Crystal & Symmetry & expt. & Method & Remark & Result \\
\hline
Ca4FeO5 & C2/m, monoclinic & - & r2SCAN+U & - & E_hull 36 meV/atom; density 3.77 g/cc \\
CdCo2F6 & P-31m & - & r2SCAN+U & - & E_hull 25 meV/atom; density 4.97 g/cc \\
Cs2PbCdF6 & Fm-3m, cubic & - & r2SCAN & - & E_hull 1 meV/atom; cohesive energy of the solid 3.77 eV/atom; density 5.78 g/cc; ΔHf (incl. SOC) -2.680 eV/atom \\
Cu2TeBr6 & R-3 & - & r2SCAN+rVV10 & - & E_hull 39 meV/atom; cohesive energy of the solid 2.54 eV/atom; density 4.89 g/cc; ΔHf (incl. SOC) -0.352 eV/atom \\
RbTl2Br3 & Immm, orthorhombic & - & r2SCAN+rVV10 & - & E_hull 25 meV/atom; cohesive energy of the solid 2.94 eV/atom; density 5.45 g/cc; ΔHf (incl. SOC) -1.215 eV/atom \\
NiH2P2O6·6H2O & P2_1/c, monoclinic & - & r2SCAN+U+rVV10 & - & E_hull 29 meV/atom; density 2.16 g/cc \\
C6H12CaO12Zn & C2/c, monoclinic & - & r2SCAN+rVV10 & - & E_hull 69 meV/atom; cohesive energy of the solid 4.69 eV/atom; density 2.23 g/cc \\
MgNiF6 & R-3m, rhombohedral & - & r2SCAN+U+rVV10 & - & E_hull 149 meV/atom; density 3.04 g/cc \\
C17H15BrO & C2, monoclinic & - & r2SCAN+rVV10 & - & E_hull 193 meV/atom; cohesive energy of the solid 5.05 eV/atom; density 1.58 g/cc \\
MgBe2N2 & P-3m1, trigonal & - & r2SCAN & - & E_hull 0.0 meV/atom; cohesive energy of the solid 4.99 eV/atom; density 3.09 g/cc \\
LaHo3S6 & P2_1/m, monoclinic & - & r2SCAN & 4f levels left out & E_hull 0.0 meV/atom; density 5.78 g/cc \\
C12H12Cu2N2O10 & P-1, triclinic & - & r2SCAN+rVV10 & - & E_hull 154 meV/atom; cohesive energy of the solid 4.99 eV/atom; density 2.35 g/cc \\
ScInSnF6 & P3m1, trigonal & - & r2SCAN+rVV10 & - & E_hull 104 meV/atom; cohesive energy of the solid 4.80 eV/atom; density 4.37 g/cc; ΔHf (incl. SOC) -3.055 eV/atom \\
C30H24Cl2CuN4O2 & P-1, triclinic & - & r2SCAN+rVV10 & - & E_hull 224 meV/atom; cohesive energy of the solid 5.15 eV/atom; density 1.57 g/cc \\
ordered K0.25Li0.75US3 & Im-3, cubic & - & r2SCAN & - & E_hull 77 meV/atom; cohesive energy of the solid 4.68 eV/atom; density 4.87 g/cc; ΔHf (incl. SOC) -1.548 eV/atom \\
K2ErBiSe4 & P2/m & - & r2SCAN+rVV10 & 4f levels left out & E_hull 2 meV/atom; density 5.52 g/cc; ΔHf (incl. SOC) -1.452 eV/atom \\
NH3 & P2_13, cubic & density = 0.81 g/cm³ (solid, 195 K) & r2SCAN+rVV10 & - & E_hull 0.0 meV/atom; cohesive energy of the solid 3.32 eV/atom; density 0.97 g/cc \\
C5H11NO5S & P-1, triclinic & - & r2SCAN+rVV10 & - & E_hull 253 meV/atom; cohesive energy of the solid 4.24 eV/atom; density 1.70 g/cc \\
Ca2Pt3O8 & R-3m, rhombohedral & - & r2SCAN & - & E_hull 0.0 meV/atom; cohesive energy of the solid 4.92 eV/atom; density 7.67 g/cc; ΔHf (incl. SOC) -1.564 eV/atom \\
Ce4MoO10 & R-3m, rhombohedral & - & r2SCAN+U & - & E_hull 47 meV/atom; density 7.10 g/cc \\
KGdCu2F8 & I422, tetragonal & - & r2SCAN+U & - & E_hull 21 meV/atom; density 4.74 g/cc \\
SmBi2O4I & P4/mmm & - & r2SCAN & 4f levels left out & E_hull 0.0 meV/atom; density 8.31 g/cc; ΔHf (incl. SOC) -1.974 eV/atom \\
CsCoPO4 & P2_1/c, monoclinic & - & r2SCAN+U & - & E_hull 0.0 meV/atom; density 4.04 g/cc \\
NaSn & I41/acd & formation enthalpy = -12 kcal/mol, or -0.26 eV/atom (298 K) & r2SCAN & - & E_hull 8 meV/atom; cohesive energy of the solid 2.43 eV/atom; density 3.96 g/cc; ΔHf (incl. SOC) -0.264 eV/atom \\
Cu2HfTe3 & C2/m, monoclinic & - & r2SCAN & - & E_hull 0.0 meV/atom; cohesive energy of the solid 4.05 eV/atom; density 7.60 g/cc; ΔHf (incl. SOC) -0.549 eV/atom \\
Y6AlS3 & P21/m & - & r2SCAN+rVV10 & - & E_hull 63 meV/atom; cohesive energy of the solid 5.35 eV/atom; density 4.39 g/cc \\
PbNi(SeO4)2 & R-3, rhombohedral & - & r2SCAN+U & - & E_hull 37 meV/atom; density 5.96 g/cc; ΔHf (incl. SOC) -0.994 eV/atom \\
Na2BaNpCl8 & P2/m & - & r2SCAN+rVV10 & - & E_hull 77 meV/atom; cohesive energy of the solid 3.98 eV/atom; density 3.28 g/cc; ΔHf (incl. SOC) -2.321 eV/atom \\
CsCdAuTe2 & Cmme, orthorhombic & - & r2SCAN+rVV10 & - & E_hull 6 meV/atom; cohesive energy of the solid 2.87 eV/atom; density 6.49 g/cc; ΔHf (incl. SOC) -0.669 eV/atom \\
Hf2N2S & Immm, orthorhombic & - & r2SCAN & - & E_hull 44 meV/atom; cohesive energy of the solid 7.00 eV/atom; density 8.36 g/cc; ΔHf (incl. SOC) -1.948 eV/atom \\
TlPbPO4 & P2_1/m, monoclinic & - & r2SCAN+rVV10 & - & E_hull 53 meV/atom; cohesive energy of the solid 4.81 eV/atom; density 6.75 g/cc; ΔHf (incl. SOC) -1.827 eV/atom \\
C13H21Cl2FN2Pd & P-1, triclinic & - & r2SCAN+rVV10 & - & E_hull 225 meV/atom; cohesive energy of the solid 4.34 eV/atom; density 1.78 g/cc \\